Computed values

Compound  Space group  Theory  Result
Ir<sub>2</sub>CuO<sub>6</sub>  P4<sub>2</sub>/mnm  r²SCAN+U  resistivity times mean free path along worst axis 89.8 ×10⁻¹⁶ Ω m²
Ga<sub>2</sub>Co<sub>3</sub>Ti  P-3m1  r2SCAN  resistivity times mean free path along worst axis 32.9 ×10⁻¹⁶ Ω m²
NbMnCuS<sub>4</sub>  Imma  r2SCAN  resistivity times mean free path along worst axis 38.2 ×10⁻¹⁶ Ω m²
NiFe<sub>3</sub>  Immm  r2SCAN  resistivity times mean free path along worst axis 8.98 ×10⁻¹⁶ Ω m²; spin polarisation of current 60 %
TiRhCa<sub>2</sub>O<sub>6</sub>  P2<sub>1</sub>/c  r2SCAN  resistivity times mean free path along worst axis 40.8 ×10⁻¹⁶ Ω m²; spin polarisation of current -100 %
AlMn<sub>3</sub>Ti<sub>2</sub>  P4/mmm  r2SCAN  resistivity times mean free path along worst axis 230 ×10⁻¹⁶ Ω m²
Ag<sub>2</sub>AsSe<sub>2</sub>S  Cmc2<sub>1</sub>  r²SCAN+rVV10  resistivity times mean free path along worst axis 163 ×10⁻¹⁶ Ω m²
Sn<sub>2</sub>PdIrSr  P4/nmm  r2SCAN  resistivity times mean free path along worst axis 34.7 ×10⁻¹⁶ Ω m²
VEuNaO<sub>4</sub>  Cmcm  r2SCAN  resistivity times mean free path along worst axis 856 ×10⁻¹⁶ Ω m²; spin polarisation of current 100 %
AuY<sub>6</sub>Te<sub>2</sub>  P-62m  r²SCAN+rVV10  resistivity times mean free path along worst axis 63.7 ×10⁻¹⁶ Ω m²; spin polarisation of current 25 %
Cu<sub>2</sub>NiSc<sub>3</sub>  Cmmm  r2SCAN  resistivity times mean free path along worst axis 15.0 ×10⁻¹⁶ Ω m²
Cu<sub>3</sub>Se<sub>2</sub>Cl  Cc  r2SCAN  resistivity times mean free path along worst axis 24.6 ×10⁻¹⁶ Ω m²
Pb<sub>3</sub>Y<sub>5</sub>  P6<sub>3</sub>/mcm  r2SCAN  resistivity times mean free path along worst axis 61.5 ×10⁻¹⁶ Ω m²; spin polarisation of current 42 %
Ga<sub>2</sub>CuIr<sub>2</sub>CoHf<sub>2</sub>  P-4m2  r2SCAN  resistivity times mean free path along worst axis 15.4 ×10⁻¹⁶ Ω m²
GaZn<sub>6</sub>AuBa<sub>2</sub>  C2/m  r2SCAN  resistivity times mean free path along worst axis 36.7 ×10⁻¹⁶ Ω m²
In<sub>5</sub>Co<sub>6</sub>Mn  Cmmm  r2SCAN  resistivity times mean free path along worst axis 28.2 ×10⁻¹⁶ Ω m²
Ti4Sn2CO  P-3m1  r2SCAN  resistivity times mean free path along worst axis 29.9 ×10⁻¹⁶ Ω m²
PtTh<sub>3</sub>  Cmcm  r2SCAN  resistivity times mean free path along worst axis 16.8 ×10⁻¹⁶ Ω m²
Ga<sub>6</sub>Cu<sub>4</sub>Sr  P-6m2  r2SCAN  resistivity times mean free path along worst axis 19.5 ×10⁻¹⁶ Ω m²
Mn2GaAl  Pmmm  r2SCAN  resistivity times mean free path along worst axis 30.8 ×10⁻¹⁶ Ω m²
SnGa<sub>2</sub>Pt<sub>2</sub>RhY<sub>3</sub>  Amm2  r2SCAN  resistivity times mean free path along worst axis 24.2 ×10⁻¹⁶ Ω m²
Al<sub>6</sub>PtCo<sub>5</sub>  Cmmm  r2SCAN  resistivity times mean free path along worst axis 41.5 ×10⁻¹⁶ Ω m²; spin polarisation of current -6 %
In<sub>8</sub>MgCa<sub>2</sub>  P4/mmm  r2SCAN  resistivity times mean free path along worst axis 14.6 ×10⁻¹⁶ Ω m²
GaHo  Cmcm  r2SCAN  resistivity times mean free path along worst axis 29.2 ×10⁻¹⁶ Ω m²; spin polarisation of current 36 %